Computed values

Task: estimate the r²SCAN result for Sc6Ir5In (space group Immm).
Answer: colour parameter L* 72, CIELAB red-green coordinate a* 8, b* coordinate in CIELAB colour space 16 and chroma C* 18

Task: estimate the r²SCAN result for Pt3Se2 (space group R32).
Answer: colour parameter L* 79, CIELAB red-green coordinate a* 1, b* coordinate in CIELAB colour space 4 and chroma C* 4

Task: estimate the r²SCAN result for Pd7B3 (space group P6_3mc).
Answer: colour parameter L* 77, CIELAB red-green coordinate a* 0.00 and chroma C* 5

Q: What does r²SCAN give for ZrAl4C4 (space group P-3m1)?
A: The colour parameter L* is 58, the CIELAB red-green coordinate a* is 13, the b* coordinate in CIELAB colour space is 7 and the chroma C* is 15.

Task: estimate the r²SCAN result for AlZn2Pt5 (space group Pbam).
Answer: colour parameter L* 85, CIELAB red-green coordinate a* 0.00, b* coordinate in CIELAB colour space 5 and chroma C* 5

Task: estimate the r²SCAN result for Ga2TiZr (space group P4/mmm).
Answer: colour parameter L* 74, CIELAB red-green coordinate a* 3, b* coordinate in CIELAB colour space 0.00 and chroma C* 3

Task: estimate the r²SCAN+rVV10 result for ZrScBa2Se6 (space group Fm-3m).
Answer: colour parameter L* 61, CIELAB red-green coordinate a* 2, b* coordinate in CIELAB colour space -8 and chroma C* 8

Task: estimate the r²SCAN result for Sn2IrSr (space group Cmcm).
Answer: colour parameter L* 72, CIELAB red-green coordinate a* 0.00, b* coordinate in CIELAB colour space 2 and chroma C* 2

Q: What does r²SCAN give for Zn2NbHf (space group P4/mmm)?
A: The colour parameter L* is 74, the CIELAB red-green coordinate a* is -1, the b* coordinate in CIELAB colour space is -2 and the chroma C* is 2.

Task: estimate the r²SCAN result for Ba2RhPdZn6 (space group Fm-3m).
Answer: colour parameter L* 69, CIELAB red-green coordinate a* -1, b* coordinate in CIELAB colour space -14 and chroma C* 14

Task: estimate the r²SCAN result for Co2Ta3Hf (space group Fmm2).
Answer: colour parameter L* 81, CIELAB red-green coordinate a* 2, b* coordinate in CIELAB colour space 3 and chroma C* 3

Q: What does r²SCAN give for CuNiCo (space group P4/nmm)?
A: The colour parameter L* is 86, the CIELAB red-green coordinate a* is -2, the b* coordinate in CIELAB colour space is 5 and the chroma C* is 6.